Simulation summary

Q: What does MACE-MPA-0 (machine-learned potential) give for BaGaPO in No. 156?
A: The cell volume V (Z = 1) is 87.46 Å³ and the volume per atom is 21.87 Å³.

Task: estimate the MACE-MPA-0 (machine-learned potential) result for CoAg in R-3m.
Answer: cell volume V (hexagonal axes, 6 atoms) 87.85 Å³

Task: estimate the r2SCAN0+SOC result for Sr2MgS3 in No. 164.
Answer: cell volume V (6 atoms) 143.1 Å³

Q: What does HSE06 give for CsRbMg2P2 in No. 99?
A: The cell volume V is 169.5 Å³, the number of atoms in the cell is 6 and the volume per atom is 28.25 Å³.

Task: estimate the GGA-PBEsol result for La3LuS6 in P3m1.
Answer: cell volume V 244.5 Å³ and number of atoms in the cell 10

Q: What does r2SCAN+rVV10 give for CaAlC2 in No. 12?
A: The cell volume V (16 atoms) is 218.7 Å³.

Task: estimate the r²SCAN result for TlSe-type InGaSe2.
Answer: cell volume V 417.3 Å³ and number of formula units Z 4

Task: estimate the r²SCAN result for Fe3NS2 in No. 1.
Answer: cell volume V (12 atoms) 186.2 Å³

Task: estimate the r²SCAN result for Mg3SnSe2Te2 in No. 47.
Answer: cell volume V (8 atoms) 202.5 Å³

Q: What does PBE+U give for Na11Ag3Mn2O9 in No. 143?
A: The cell volume V is 375.0 Å³ and the number of atoms in the cell is 25.

Q: What does LDA give for wurtzite InP?
A: The cell volume V is 98.44 Å³ and the number of atoms in the cell is 4.

Q: What does EAM (force field) give for Ni3Fe in No. 123?
A: The cell volume V is 42.32 Å³ and the number of atoms in the cell is 4.

Task: estimate the r²SCAN result for La2Ga2Se in No. 166.
Answer: cell volume V (hexagonal axes, 15 atoms) 389.4 Å³

Task: estimate the r²SCAN result for Sc3RhAg2 in No. 65.
Answer: cell volume V 450.5 Å³, number of formula units Z 4 and volume per atom 18.77 Å³

Q: What does r²SCAN give for A7 Sb?
A: The cell volume V (hexagonal axes) is 188.9 Å³ and the number of atoms in the cell is 6.

Task: estimate the PET-OMat-S (machine-learned potential) result for TiNb6Ga in Amm2.
Answer: cell volume V (Z = 2) 285.0 Å³ and volume per atom 17.82 Å³